Simulation summary

Calculations on tetragonal BaGa₄Sb₂O₁₂ in I4/m, No. 87 with r²SCAN + SOC yield a r2SCAN+SOC band gap of 3.44 eV.
Calculations on BiOI on GaS with r²SCAN+rVV10 with HSE06 band edges yield a CBO (top layer relative to the bottom layer) of -1.25 eV.
Calculations on orthorhombic TaMo₃Rh₂Co₂ in Fmm2, No. 42 with HSE12s yield an average volume per atom of 14 Å3/atom.
Calculations on MgB₂(101̄1) on a Na₂HgO₂(110) substrate with r²SCAN+rVV10 (remark: this method failed a lab check: work of separation) yield a separation work of 3.30 J/m^2.